Computed values

With r2SCAN meta-GGA, we obtain for HoMgIn (space group P-62m) an intraband plasma frequency of 1.90 eV, a √⟨v_F²⟩ of 5.22 ×10⁵ m/s, a bulk resistivity × electron mean free path of 73.6 ×10⁻¹⁶ Ω m², a lowest plasma frequency ω_p of 1.53 eV, a max. plasma freq. of 2.48 eV and a ρ_0λ along the best axis of 45.2 ×10⁻¹⁶ Ω m².
Calculations on interstitial H in In6WO12 (space group R-3) with HSE06 hybrid DFT (remark: further charges may be stable) yield a (+/0) donor level above the valence band of 3.70 eV and a donor ionization energy (+/0) of 0.06 eV.
Calculations on B4N3P (space group Pm) with rSCAN (remark: doubtful: it includes the strain energy of another functional's geometry) yield an enthalpy of formation of -0.6 eV/atom.
Calculations on K2CeSc2Se6 (space group C2/m) with HSE06 hybrid DFT yield a calculated band gap of 1.9 eV.
With r2SCAN meta-GGA, we obtain for Co5Al6 (space group Immm) an enthalpy of formation of -0.5 eV/atom.
Calculations on Na4Al3Ge3O12Br (space group P-43n) with r2SCAN meta-GGA yield a largest electro-optic tensor element r_ij of 0.65 pm/V, a (n³r)_max of 2.38 pm/V, a highest n³r normalized by the relative permittivity in the field direction of 0.47 pm/V and a refractive index (RI) of 1.541.
With r2SCAN+rVV10 with HSE06 band edges, we obtain for Te_S in Sr3Te2S (space group I4/mmm) (under the most favorable growth conditions for the defect) (remark: Its formation energy is below zero at every Fermi level, so either the crystal takes up this defect in bulk, or a competing phase that would limit it isn't listed) a formation energy with the Fermi level at midgap of -0.35 eV.
Calculations on MgMnW2O8 (space group P2) ((1,1) superlattice) with optB88-vdW (remark: not the ground state) yield a highest spin magnetic moment among all atomic sites of 4.443 Bohr magnetons.
With r2SCAN meta-GGA, we obtain for CaYMgAg (space group P4mm) an optical absorption per unit volume of a small spherical particle in water between 400 and 700 nm of 31 μm²/μm³ and an optical absorption per unit volume of a small spherical particle in water between 700 and 1350 nm of 7.3 μm²/μm³.
With r2SCAN meta-GGA, we obtain for Ni21Ga2B6 (space group Fm-3m) an average QTAIM atomic volume of Ni of 10.1 Å³, an average QTAIM atomic volume of Ga of 11.8 Å³ and an average QTAIM atomic volume of B of 7.0 Å³.
With r2SCAN meta-GGA, we obtain for BiAlO3 (space group P21/c) (without spin polarization) a density of 6.03 g/cm³ and an atomization energy per atom of 5.10 eV/atom. In experiments on BiAlO3 (perovskite, R3c), the density is 8.201 g/cm³ (from unit-cell volume).
With r2SCAN meta-GGA, we obtain for AgAu4Sn (space group C2/m) an intraband plasma frequency of 6.86 eV, a √⟨v_F²⟩ of 11.7 ×10⁵ m/s, a bulk resistivity × electron mean free path of 12.8 ×10⁻¹⁶ Ω m², a lowest plasma frequency ω_p of 6.27 eV, a max. plasma freq. of 7.15 eV and a ρ_0λ along the best axis of 11.7 ×10⁻¹⁶ Ω m².